First-principles data

| formula | symmetry | case | functional | result |
|---|---|---|---|---|
| FeInO3 | Pnma | - | r2SCAN+U | distance to the next valence band of its spin 0.00 eV |
| Y3Sc5S8 | R-3m | - | r2SCAN | bulk modulus 103 GPa |
| WV3SeTe7 | R3m | - | PBEsol | density of states within about 0.4 eV of the Fermi level 0.444 states/eV per atom; spin polarisation near the Fermi level -15.48 %; largest spin moment on one atom 1.247 μB |
| BaMgCuAs2 | I-4m2 | - | r2SCAN | field gradient Vzz (Ba) 1.25 ×10²¹ V/m²; field gradient's asymmetry (Ba) 0.00; quadrupole coupling size (Ba) 7.13 MHz; highest NQR line (Ba) 3.56 MHz; field gradient Vzz (Mg) 0.36 ×10²¹ V/m²; field gradient's asymmetry (Mg) 0.00 |
| CoAuO2 | R-3m | - | r2SCAN+U | distance to the next valence band 1.45 eV |
| La2MnZrS6 | P21/c | 300 K | r2SCAN | lattice thermal conductivity 1.6 W/(m K); isotopically pure lattice thermal conductivity 1.6 W/(m K); lattice thermal conductivity in 100 nm grains 1.2 W/(m K); lattice thermal diffusivity 0.93 mm²/s; isochoric heat capacity 1.69 MJ/(m³ K); heat capacity weighted anharmonic linewidth percent of frequency 3.4 |
| Sr4CrTiV2O12 | Cmmm | - | r2SCAN+U | magnetic moment 0.00 μB/atom |
| YMg3Ag2 | P63/mmc | - | r2SCAN | field gradient Vzz (Y) -3.27 ×10²¹ V/m²; field gradient's asymmetry (Y) 0.00; field gradient Vzz (Ag) 1.10 ×10²¹ V/m²; field gradient's asymmetry (Ag) 0.00 |